Compound; Functional; Interfacial energy per unit area (γ_int) [J/m²]
YPt3 contact on Si(001); r2SCAN; -0.78
TaSi2 contact on 6H-SiC(000-1); r2SCAN; 2.68
YC2 on Si(110); r2SCAN; 0.27
CaGe2 contact on ZnO(000-1); r2SCAN; -3.03
ZrN on Si(110); r2SCAN; 1.65
PtGe2 on CdTe(110); r2SCAN; 0.800
NiGa contact on ZnSe(001); r2SCAN; 0.96
TiSi2 contact on Si(001), with Zn segregation; r2SCAN; 1.49